Calculated properties

## KB4N4 (space group P-6m2)
r²SCAN+rVV10 results
minimum principal-axis plasma energy ħω_p,min: 1.50 eV
ω_p,mid/ω_p,max (principal values): 1
integrated solar absorptance A_sol of an optically flat surface: 58 %
visible light transmission (VLT) at 10 nm film thickness: 91 %
−Re(ε)/Im(ε) at a wavelength of 1550 nm: 5.14
R(1550 nm): 63 %

## SnAsTe3 (space group R3m), wavelength: 633, thickness: 10
r2SCAN meta-GGA results
minimum principal-axis plasma energy ħω_p,min: 3.88 eV
ω_p,mid/ω_p,max (principal values): 0.98
R(633 nm): 64 %
−Re(ε)/Im(ε) at a wavelength of 633 nm: 0.04
CIELAB lightness: 86
a*: -1